DFT results

[r²SCAN] Sn₂PdCa in No. 63: E_hull = 0.0 meV per atom, cohesion energy = 3.86 eV atom⁻¹, N(EF) = 0.31 per eV per atom, band-structure Sommerfeld coefficient γ_band = 2.92 mJ/(mol K²), volumetric mass density = 6.86 g/cm3, ΔHf (incl. SOC) = -0.683 eV atom⁻¹
[r²SCAN] CuScSi in No. 189: E_hull = 0.0 meV per atom, cohesion energy = 4.89 eV atom⁻¹, N(EF) = 0.16 per eV per atom, band-structure Sommerfeld coefficient γ_band = 1.17 mJ/(mol K²), volumetric mass density = 4.90 g/cm3; vs experiment: density = 4.85 g/cm³ (Fe2P type, X-ray density, X-ray powder diffraction)
[r²SCAN] CuSiP₂ in No. 122: E_hull = 68 meV per atom, cohesion energy = 4.01 eV atom⁻¹, N(EF) = 0.59 per eV per atom, band-structure Sommerfeld coefficient γ_band = 5.52 mJ/(mol K²), volumetric mass density = 3.60 g/cm3
[r²SCAN] VCrRuAl in F-43m: E_hull = 34 meV per atom, cohesion energy = 4.95 eV atom⁻¹, N(EF) = 0.54 per eV per atom, band-structure Sommerfeld coefficient γ_band = 5.12 mJ/(mol K²), volumetric mass density = 7.13 g/cm3
[r²SCAN] Pd₂Ni₇Fe₃ in No. 12: E_hull = 119 meV per atom, cohesion energy = 4.58 eV atom⁻¹, N(EF) = 0.87 per eV per atom, band-structure Sommerfeld coefficient γ_band = 24.6 mJ/(mol K²), volumetric mass density = 9.33 g/cm3
[r²SCAN] W₂N₃ in No. 8: E_hull = 0.0 meV per atom, cohesion energy = 6.62 eV atom⁻¹, N(EF) = 0.02 per eV per atom, band-structure Sommerfeld coefficient γ_band = 0.30 mJ/(mol K²), volumetric mass density = 12.52 g/cm3, ΔHf (incl. SOC) = -0.536 eV atom⁻¹
[r²SCAN] Pt₃Lu₅ in No. 193: E_hull = 29 meV per atom, cohesion energy = 5.94 eV atom⁻¹, N(EF) = 0.77 per eV per atom, band-structure Sommerfeld coefficient γ_band = 14.48 mJ/(mol K²), volumetric mass density = 13.74 g/cm3, ΔHf (incl. SOC) = -1.099 eV atom⁻¹
[r²SCAN] In₃Co₂Y₃ in No. 12: E_hull = 92 meV per atom, cohesion energy = 4.00 eV atom⁻¹, N(EF) = 0.48 per eV per atom, band-structure Sommerfeld coefficient γ_band = 9.04 mJ/(mol K²), volumetric mass density = 6.65 g/cm3